Computed values

At the rVV10 level, LaIn<sub>2</sub>SbTe<sub>6</sub> (Pm, No. 6) shows a conventional cell volume (10 atoms) of 378.3 Å³.
At the r2SCAN+rVV10 level, TaOBr3 (C2/m) shows a conventional cell volume (Z = 4) of 516.2 Å³.
According to BLYP, BaSrAsCl (P4/mmm, No. 123) has a conventional cell volume (4 atoms) of 141.3 Å³.
At the r²SCAN level, Nb4InSiC2 (P-6m2, #187) shows a conventional cell volume (8 atoms) of 119.1 Å³.
According to r²SCAN, NaAsS<sub>2</sub> (Cc, No. 9) has a conventional cell volume (16 atoms) of 380.3 Å³.
According to r²SCAN, La<sub>8</sub>CoNi<sub>2</sub>Ir (P2/m, No. 10) has a conventional cell volume (Z = 1) of 371.3 Å³ and a volume per atom of 30.94 Å³.
At the MACE-MPA-0 (machine-learned potential) level, TiVS3 (P21/m) shows a conventional cell volume of 165.7 Å³, a number of atoms in the cell of 10 and a volume per atom of 16.57 Å³.
At the r2SCAN+U+rVV10 level, NaMnF<sub>4</sub> (P2<sub>1</sub>/c, No. 14) shows a conventional cell volume of 151.4 Å³ and a number of formula units Z of 2.
According to SevenNet-l3i5 (machine-learned potential), monoclinic CoGe (C2/m) has a conventional cell volume of 214.8 Å³ and a number of formula units Z of 8.
At the r2SCAN+D3(BJ) level, Ga<sub>2</sub>S<sub>2</sub>BrI (Pmm2, No. 25) shows a conventional cell volume of 149.9 Å³ and a number of formula units Z of 1.
According to r²SCAN, ZnN<sub>2</sub>H<sub>4</sub>Se (P2<sub>1</sub>, No. 4) has a conventional cell volume (Z = 2) of 180.5 Å³.
According to MACE-MPA-0 (machine-learned potential), Au<sub>6</sub>CuAl<sub>2</sub> (C2/m, No. 12) has a conventional cell volume of 304.7 Å³, a number of atoms in the cell of 18 and a volume per atom of 16.93 Å³.
According to MACE-MPA-0 (machine-learned potential), Ti<sub>2</sub>NiP (P2<sub>1</sub>/m, No. 11) has a conventional cell volume of 110.4 Å³, a number of formula units Z of 2 and a volume per atom of 13.80 Å³.
At the r²SCAN level, LiCdBSe3 (Cc) shows a conventional cell volume of 563.3 Å³ and a number of formula units Z of 4.
According to PET-OMat-S (machine-learned potential), CuGaTe<sub>2</sub> (R-3m, No. 166) has a conventional cell volume (hexagonal axes, Z = 3) of 276.5 Å³.
At the r2SCAN+rVV10 level, Hg<sub>2</sub>SeS (P-4m2, No. 115) shows a conventional cell volume of 109.0 Å³ and a number of formula units Z of 1.
According to rev-vdW-DF2, ZnSnSe2 (P-6m2) has a conventional cell volume (8 atoms) of 247.2 Å³ and a volume per atom of 30.90 Å³.
At the HSE level, Zn<sub>2</sub>BeTe<sub>3</sub> (Imm2, No. 44) shows a conventional cell volume of 319.3 Å³ and a number of formula units Z of 2.
At the SevenNet-l3i5 (machine-learned potential) level, ordered NiP<sub>0.5</sub>As<sub>0.5</sub> (C2/m, No. 12) shows a conventional cell volume (16 atoms) of 214.3 Å³ and a volume per atom of 13.39 Å³.
According to r²SCAN, ordered Cd<sub>0.1</sub>Zn<sub>0.9</sub> (P-6m2, No. 187) has a conventional cell volume of 151.2 Å³, a number of atoms in the cell of 10 and a volume per atom of 15.12 Å³.
According to r²SCAN, Ti<sub>4</sub>Mn<sub>3</sub>Ir (Pmmm, No. 47) (remark: doubtful) has a conventional cell volume (Z = 1) of 109.9 Å³.
At the r²SCAN level, Na<sub>2</sub>VO<sub>2</sub>(BO<sub>3</sub>) (Pm, No. 6) shows a conventional cell volume (9 atoms) of 101.1 Å³.
At the r²SCAN level, HfZr<sub>3</sub>Al<sub>2</sub>C<sub>2</sub> (P3m1, No. 156) shows a conventional cell volume of 137.4 Å³ and a number of formula units Z of 1.
According to r2SCAN+U, Sr<sub>4</sub>MnTiO<sub>8</sub> (Cmmm, No. 65) has a conventional cell volume (28 atoms) of 369.3 Å³.